DFT results

When silver copper uranium chloride (Ag2CuUCl8) (P2/m) is calculated with r²SCAN+rVV10, the magnetic moment per atom is 0.00 μB/atom.
When intermetallic LaCu3 (Immm) is calculated with r²SCAN+rVV10, the magnetic moment per atom is 0.00 μB/atom.
When Nd3IrO7 (Pm) is calculated with r²SCAN shifted to the HSE06 gap, the RI (long-wavelength limit) is 2.39, the ε_∞ is 5.69, the real refractive index (589 nm) is 2.48, the Δn (long-wavelength limit) is 0.150, the optical birefringence at 589 nm is 0.209 and the energy at which direct absorption first reaches 1 per micrometre is 1.45 eV.
When CeTlGeS4 (P-1) is calculated with HSE06, the theoretical energy band gap is 2.83 eV.
When Cs8Sb2Te (Immm) is calculated with r²SCAN+rVV10, the 5p-projected electron count per Cs site in the occupied bands is 6.0, the band center ε_5p − E_VBM of occupied Cs states is -10.04 eV, the 5s-projected electron count per Sb site in the occupied bands is 1.8, the band center ε_5s − E_VBM of occupied Sb states is -7.12 eV, the 5p-projected electron count per Sb site in the occupied bands is 4.8 and the band center ε_5p − E_VBM of occupied Sb states is -0.36 eV.
When Au2CuPS4 (P1) is calculated with r2SCAN (remark: signs depend on the cell's orientation), the piezoelectric charge coefficient d31 is 2.0 pC/N, the piezoelectric charge coefficient d32 is 1.9 pC/N, the piezoelectric charge coefficient d33 is 0.5 pC/N, the piezoelectric charge coefficient d34 is 7.5 pC/N, the piezoelectric charge coefficient d35 is 1.6 pC/N and the piezoelectric charge coefficient d36 is -8.3 pC/N.
We ran r²SCAN+rVV10 on strontium indium selenide (SrIn2Se4) (Cccm) (at 600 kelvin) and found that its 100 × F_cubic/F_harmonic at classical thermal displacements is 27, its percent 4-phonon contribution to τ⁻¹ of heat-carrying phonons is 14 and its percentage of lattice thermal conductivity from wave-like tunnelling is 16.
We ran r2SCAN on rubidium nickel oxide (Rb5Ni2O4) (P-1) and found that its theoretical energy band gap is 0.06 eV.